DFT results

Calculations on tetragonal AlAuHf2 (No. 139) with LAK yield a volume of the unit cell of 154.3 Å³, a number of atoms in the cell of 8 and a volume per atom of 19.29 Å³.
With PET-MAD-S 1.6 (machine-learned potential), we obtain for orthorhombic ordered Cs0.5K0.5CaP (No. 47) a unit cell volume of 215.5 Å³, a number of atoms in the cell of 6 and a volume per atom of 35.91 Å³.
Calculations on trigonal Hf3STe5 (No. 156) with BEEF-vdW yield a unit cell volume of 279.7 Å³ and a number of atoms in the cell of 9.
Calculations on Cr2CN (P63/mmc) with r2SCAN yield a volume of the conventional unit cell of 70.80 Å³ and a number of atoms in the cell of 8.
With r2SCAN+rVV10, we obtain for tetragonal P2RbRh2 (No. 139) a unit cell volume (10 atoms) of 206.3 Å³.
Calculations on monoclinic Cu3Y2Zn (No. 8) with r2SCAN+SOC yield a unit cell volume of 216.7 Å³ and a number of atoms in the cell of 12.
With r2SCAN, we obtain for rhombohedral BiBr6InLi2 (No. 148) a unit cell volume (hexagonal axes, Z = 3) of 999.6 Å³.
With PBEsol, we obtain for FeO (Fm-3m) a unit cell volume of 76.70 Å³ and a number of atoms in the cell of 8.
Calculations on lonsdaleite (C) with PET-MAD-S 1.6+D3(BJ) (machine-learned potential) yield a cell volume V (4 atoms) of 22.46 Å³ and a volume per atom of 5.616 Å³.
With r2SCAN+rVV10, we obtain for triclinic O6SU (No. 2) a cell volume of 471.4 Å³ and a number of atoms in the cell of 32.
Calculations on tetragonal Ba10LaMg (No. 139) with HSE06 (remark: doubtful: it relaxed to a cell whose proportions differ from the given one's by over 8%) yield a conventional cell volume of 1453 Å³ and a number of formula units Z of 2.
Calculations on monoclinic Br2Pd (No. 15) with LDA yield a conventional cell volume (12 atoms) of 297.5 Å³.
With r2SCAN, we obtain for orthorhombic GaO4Ru (No. 30) a volume of the unit cell (12 atoms) of 121.8 Å³.
With PBEsol, we obtain for rhombohedral Cl12InK4Ta (No. 166) a cell volume V (hexagonal axes) of 1512 Å³, a number of formula units Z of 3 and a volume per atom of 28.01 Å³.
With r2SCAN+rVV10, we obtain for tetragonal S4SeZn5 (No. 82) a conventional cell volume of 398.4 Å³ and a number of formula units Z of 2.
Calculations on orthorhombic Al6NiRh3 (No. 38) with PBEsol yield a cell volume (Z = 2) of 268.1 Å³.
Calculations on HfInBiSe (C2/c) with r2SCAN+rVV10 yield a unit cell volume of 4080 Å³, a number of formula units Z of 40 and a volume per atom of 25.50 Å³.
Calculations on low-temperature covellite (CuS) with r2SCAN yield a unit cell volume (Z = 12) of 401.5 Å³.
Calculations on zinc-blende TeZn with SevenNet-l3i5 (machine-learned potential) yield a volume of the conventional unit cell of 236.7 Å³, a number of formula units Z of 4 and a volume per atom of 29.59 Å³.
Calculations on monoclinic AsNb3P2 (No. 9) with LDA yield a cell volume V (24 atoms) of 378.4 Å³ and a volume per atom of 15.77 Å³.
Calculations on β-Ir2NdSi2 with r2SCAN yield a volume of the unit cell of 171.6 Å³ and a number of formula units Z of 2.
Calculations on monoclinic BaCu2O3 (No. 10) with BLYP yield a unit cell volume (Z = 1) of 98.05 Å³.
With r2SCAN, we obtain for tetragonal Cu4Hf3Nb (No. 123) (remark: doubtful) a volume of the conventional unit cell (8 atoms) of 129.5 Å³.
With r2SCAN, we obtain for trirutile-type Bi2MgO6 a unit-cell volume of 229.0 Å³, a number of atoms in the cell of 18 and a volume per atom of 12.72 Å³.